Simulation summary

Crystal	Symmetry	System	Functional	Remark	Result
Al2 Mg1 Te4	I-4	hole-type charge carriers	HSE06 with spin–orbit coupling	-	highest power factor over relaxation time (300 K) 8.7 ×10¹⁰ W/(m K² s); highest power factor over relaxation time (600 K) 24 ×10¹⁰ W/(m K² s); highest power factor over relaxation time (900 K) 37 ×10¹⁰ W/(m K² s)
F6 Mg2 Zn1	Pnnm	hole-type charge carriers	r2SCAN with spin–orbit coupling	The holes are so heavy that they may hop rather than move in bands, which the calculation assumes	highest power factor over relaxation time (300 K) 10 ×10¹⁰ W/(m K² s); highest power factor over relaxation time (600 K) 8.4 ×10¹⁰ W/(m K² s); highest power factor over relaxation time (900 K) 6.5 ×10¹⁰ W/(m K² s)
Ba2 O7 V2	C2/m	n-type carriers	HSE06 with spin–orbit coupling	-	highest power factor over relaxation time (300 K) 13 ×10¹⁰ W/(m K² s); highest power factor over relaxation time (600 K) 18 ×10¹⁰ W/(m K² s); highest power factor over relaxation time (900 K) 17 ×10¹⁰ W/(m K² s)
Bi4Ta2O11	P-1	electrons	r2SCAN with spin–orbit coupling	-	highest power factor over relaxation time (300 K) 6.8 ×10¹⁰ W/(m K² s); highest power factor over relaxation time (600 K) 9.9 ×10¹⁰ W/(m K² s); highest power factor over relaxation time (900 K) 11 ×10¹⁰ W/(m K² s)
Ba1 Ge2 Sr3	Pmc2$_1$	hole-type charge carriers	r2SCAN with spin–orbit coupling	The undoped crystal's own electrons and holes change the coefficient by 10 μV/K or more up to 10¹⁸ per cm³ at 600 K and up to 10¹⁹ at 900 K, and the second set's often at heavier doping and lower temperature too. Those values, of which some even have their sign reversed, hang on the gap, and on giving electrons and holes the same relaxation time. r2SCAN usually makes a gap too narrow. HSE06 gives these bands a gap of 0.54 eV	highest power factor over relaxation time (300 K) 4.6 ×10¹⁰ W/(m K² s); highest power factor over relaxation time (600 K) 9.9 ×10¹⁰ W/(m K² s)
Zn3(AsO4)2·4H2O	P-1	electrons	r2SCAN with spin–orbit coupling	-	highest power factor over relaxation time (300 K) 2.7 ×10¹⁰ W/(m K² s); highest power factor over relaxation time (600 K) 7.5 ×10¹⁰ W/(m K² s); highest power factor over relaxation time (900 K) 13 ×10¹⁰ W/(m K² s)
Th3Sb4	I-43d	electrons	r2SCAN with spin–orbit coupling	The undoped crystal's own electrons and holes change the coefficient by 10 μV/K or more up to 10¹⁹ per cm³ at 300 K, up to 10²⁰ at 600 K and up to 10²⁰ at 900 K, and the second set's often at heavier doping and lower temperature too. Those values, of which some even have their sign reversed, hang on the gap, and on giving electrons and holes the same relaxation time. r2SCAN usually makes a gap too narrow. HSE06 gives these bands a gap of 0.07 eV	highest power factor over relaxation time (300 K) 4.3 ×10¹⁰ W/(m K² s); highest power factor over relaxation time (600 K) 14 ×10¹⁰ W/(m K² s); highest power factor over relaxation time (900 K) 29 ×10¹⁰ W/(m K² s)
Ga3AlN4	Cm	electrons	r2SCAN with spin–orbit coupling	-	highest power factor over relaxation time (300 K) 1.9 ×10¹⁰ W/(m K² s); highest power factor over relaxation time (600 K) 5.3 ×10¹⁰ W/(m K² s); highest power factor over relaxation time (900 K) 9.5 ×10¹⁰ W/(m K² s)
C$_{14}$H$_{12}$CdN$_8$S$_2$	P-1	n-type carriers	r2SCAN with spin–orbit coupling	The electrons are so heavy that they may hop rather than move in bands, which the calculation assumes	highest power factor over relaxation time (300 K) 5.5 ×10¹⁰ W/(m K² s); highest power factor over relaxation time (600 K) 6.1 ×10¹⁰ W/(m K² s); highest power factor over relaxation time (900 K) 5.2 ×10¹⁰ W/(m K² s)
c-Zr$_3$N$_4$	-	hole-type charge carriers	r2SCAN with spin–orbit coupling	The undoped crystal's own electrons and holes change the coefficient by 10 μV/K or more up to 10¹⁸ per cm³ at 900 K, and the second set's often at heavier doping and lower temperature too. Those values hang on the gap, and on giving electrons and holes the same relaxation time. r2SCAN usually makes a gap too narrow. HSE06 gives these bands a gap of 1.53 eV	highest power factor over relaxation time (with a coefficient of at least 100 microvolt per K, 300 K) 10 ×10¹⁰ W/(m K² s)
cubic perovskite RbCdF$_3$	-	hole-type charge carriers	r2SCAN with spin–orbit coupling	-	highest power factor over relaxation time (300 K) 35 ×10¹⁰ W/(m K² s); highest power factor over relaxation time (600 K) 64 ×10¹⁰ W/(m K² s); highest power factor over relaxation time (900 K) 87 ×10¹⁰ W/(m K² s)
YAl7N8	Cm	electrons	r2SCAN with spin–orbit coupling	-	highest power factor over relaxation time (300 K) 2.2 ×10¹⁰ W/(m K² s); highest power factor over relaxation time (600 K) 6.2 ×10¹⁰ W/(m K² s); highest power factor over relaxation time (900 K) 11 ×10¹⁰ W/(m K² s)
Cu$_2$C$_3$N$_3$H$_3$I$_2$	Cmc2$_1$	hole-type charge carriers	r2SCAN with spin–orbit coupling	The undoped crystal's own electrons and holes change the coefficient by 10 μV/K or more up to 10¹⁹ per cm³ at 900 K, and the second set's often at heavier doping and lower temperature too. Those values hang on the gap, and on giving electrons and holes the same relaxation time. r2SCAN usually makes a gap too narrow. HSE06 gives these bands a gap of 2.00 eV	highest power factor over relaxation time (300 K) 9.9 ×10¹⁰ W/(m K² s); highest power factor over relaxation time (600 K) 21 ×10¹⁰ W/(m K² s); highest power factor over relaxation time (900 K) 27 ×10¹⁰ W/(m K² s)
Li1 Si3 Sr2	Fddd	hole-type charge carriers	r2SCAN with spin–orbit coupling	The undoped crystal's own electrons and holes change the coefficient by 10 μV/K or more up to 10²⁰ per cm³ at 300 K, up to 10²⁰ at 600 K and up to 10²¹ at 900 K, and the second set's often at heavier doping and lower temperature too. Those values, of which some even have their sign reversed, hang on the gap, and on giving electrons and holes the same relaxation time. r2SCAN usually makes a gap too narrow. HSE06 gives these bands no gap	highest power factor over relaxation time (300 K) 8.2 ×10¹⁰ W/(m K² s); highest power factor over relaxation time (600 K) 12 ×10¹⁰ W/(m K² s); highest power factor over relaxation time (900 K) 6.8 ×10¹⁰ W/(m K² s)
h-MgO	P6$_3$/mmc	hole-type charge carriers	r2SCAN with spin–orbit coupling	-	highest power factor over relaxation time (300 K) 5.2 ×10¹⁰ W/(m K² s); highest power factor over relaxation time (600 K) 21 ×10¹⁰ W/(m K² s); highest power factor over relaxation time (900 K) 50 ×10¹⁰ W/(m K² s)
Ca2ScNbO6	P21/c	holes	HSE06 with spin–orbit coupling	-	highest power factor over relaxation time (300 K) 18 ×10¹⁰ W/(m K² s); highest power factor over relaxation time (600 K) 26 ×10¹⁰ W/(m K² s); highest power factor over relaxation time (900 K) 31 ×10¹⁰ W/(m K² s)
wurtz-stannite Cu$_2$HgSiS$_4$	-	n-type carriers	r2SCAN with spin–orbit coupling	The undoped crystal's own electrons and holes change the coefficient by 10 μV/K or more up to 10¹⁸ per cm³ at 900 K, and the second set's often at heavier doping and lower temperature too. Those values hang on the gap, and on giving electrons and holes the same relaxation time. r2SCAN usually makes a gap too narrow. HSE06 gives these bands a gap of 1.64 eV	highest power factor over relaxation time (with a coefficient of at least 100 microvolt per K, 300 K) 1.8 ×10¹⁰ W/(m K² s); highest power factor over relaxation time (with a coefficient of at least 100 microvolt per K, 600 K) 5.2 ×10¹⁰ W/(m K² s)
Li2 Nb4 O11	C2/m	hole-type charge carriers	HSE06 with spin–orbit coupling	The holes are so heavy that they may hop rather than move in bands, which the calculation assumes	highest power factor over relaxation time (300 K) 8.7 ×10¹⁰ W/(m K² s); highest power factor over relaxation time (600 K) 12 ×10¹⁰ W/(m K² s); highest power factor over relaxation time (900 K) 15 ×10¹⁰ W/(m K² s)
Ba1 O11 P2 Ta2	R-3m	n-type carriers	HSE06 with spin–orbit coupling	-	highest power factor over relaxation time (300 K) 11 ×10¹⁰ W/(m K² s); highest power factor over relaxation time (600 K) 33 ×10¹⁰ W/(m K² s); highest power factor over relaxation time (900 K) 53 ×10¹⁰ W/(m K² s)
Ge1 Te4 Zr1	Cmc2$_1$	hole-type charge carriers	HSE06 with spin–orbit coupling	-	highest power factor over relaxation time (with a coefficient of at least 100 microvolt per K, 300 K) 2.4 ×10¹⁰ W/(m K² s); highest power factor over relaxation time (with a coefficient of at least 100 microvolt per K, 600 K) 13 ×10¹⁰ W/(m K² s)
Be1 Ge1 Sb2	I-42d	n-type carriers	HSE06 with spin–orbit coupling	-	highest power factor over relaxation time (300 K) 6.9 ×10¹⁰ W/(m K² s); highest power factor over relaxation time (600 K) 28 ×10¹⁰ W/(m K² s); highest power factor over relaxation time (900 K) 58 ×10¹⁰ W/(m K² s)
Hg2 Mg1 Se3	Imm2	hole-type charge carriers	HSE06 with spin–orbit coupling	-	highest power factor over relaxation time (with a coefficient of at least 100 microvolt per K, 300 K) 7.4 ×10¹⁰ W/(m K² s)
Hf1 Mg1 O3	R-3	hole-type charge carriers	HSE06 with spin–orbit coupling	-	highest power factor over relaxation time (300 K) 33 ×10¹⁰ W/(m K² s); highest power factor over relaxation time (600 K) 31 ×10¹⁰ W/(m K² s); highest power factor over relaxation time (900 K) 29 ×10¹⁰ W/(m K² s)
LaAlTe2	Pm	holes	HSE06 with spin–orbit coupling	-	highest power factor over relaxation time (with a coefficient of at least 100 microvolt per K, 300 K) 2.8 ×10¹⁰ W/(m K² s); highest power factor over relaxation time (with a coefficient of at least 100 microvolt per K, 600 K) 12 ×10¹⁰ W/(m K² s); highest power factor over relaxation time (with a coefficient of at least 100 microvolt per K, 900 K) 33 ×10¹⁰ W/(m K² s)
As2 O6 Sr1	P-31m	n-type carriers	r2SCAN with spin–orbit coupling	-	highest power factor over relaxation time (300 K) 2.8 ×10¹⁰ W/(m K² s); highest power factor over relaxation time (600 K) 7.7 ×10¹⁰ W/(m K² s); highest power factor over relaxation time (900 K) 14 ×10¹⁰ W/(m K² s)
Ba5 O1 Se4	I4	n-type carriers	HSE06 with spin–orbit coupling	-	highest power factor over relaxation time (300 K) 10 ×10¹⁰ W/(m K² s); highest power factor over relaxation time (600 K) 24 ×10¹⁰ W/(m K² s); highest power factor over relaxation time (900 K) 38 ×10¹⁰ W/(m K² s)
Au3NbTe4	P-43m	holes	r2SCAN with spin–orbit coupling	The undoped crystal's own electrons and holes change the coefficient by 10 μV/K or more up to 10¹⁸ per cm³ at 900 K, and the second set's often at heavier doping and lower temperature too. Those values hang on the gap, and on giving electrons and holes the same relaxation time. r2SCAN usually makes a gap too narrow. HSE06 gives these bands a gap of 1.46 eV	highest power factor over relaxation time (with a coefficient of at least 100 microvolt per K, 300 K) 4.5 ×10¹⁰ W/(m K² s); highest power factor over relaxation time (with a coefficient of at least 100 microvolt per K, 600 K) 30 ×10¹⁰ W/(m K² s)
Ca6ZrO8	Fm-3m	holes	HSE06 with spin–orbit coupling	-	highest power factor over relaxation time (300 K) 21 ×10¹⁰ W/(m K² s); highest power factor over relaxation time (600 K) 31 ×10¹⁰ W/(m K² s); highest power factor over relaxation time (900 K) 35 ×10¹⁰ W/(m K² s)
rock-salt PrN	Fm-3m	hole-type charge carriers	HSE06	-	highest power factor over relaxation time (with a coefficient of at least 100 microvolt per K, 300 K) 36 ×10¹⁰ W/(m K² s)
BaAg2Se2	P-3m1	holes	r2SCAN with spin–orbit coupling	The undoped crystal's own electrons and holes change the coefficient by 10 μV/K or more up to 10¹⁸ per cm³ at 900 K, and the second set's often at heavier doping and lower temperature too. Those values hang on the gap, and on giving electrons and holes the same relaxation time. r2SCAN usually makes a gap too narrow. HSE06 gives these bands a gap of 1.50 eV	highest power factor over relaxation time (with a coefficient of at least 100 microvolt per K, 300 K) 6.6 ×10¹⁰ W/(m K² s)
Ca4 Hf4 O11	Pm	n-type carriers	r2SCAN with spin–orbit coupling	The undoped crystal's own electrons and holes change the coefficient by 10 μV/K or more up to 10¹⁸ per cm³ at 900 K, and the second set's often at heavier doping and lower temperature too. Those values hang on the gap, and on giving electrons and holes the same relaxation time. r2SCAN usually makes a gap too narrow. HSE06 gives these bands a gap of 1.52 eV	highest power factor over relaxation time (300 K) 5.4 ×10¹⁰ W/(m K² s); highest power factor over relaxation time (600 K) 15 ×10¹⁰ W/(m K² s); highest power factor over relaxation time (900 K) 25 ×10¹⁰ W/(m K² s)
O8 Sn3 Ti1	Immm	n-type carriers	r2SCAN with spin–orbit coupling	-	highest power factor over relaxation time (with a coefficient of at least 100 microvolt per K, 300 K) 8.6 ×10¹⁰ W/(m K² s)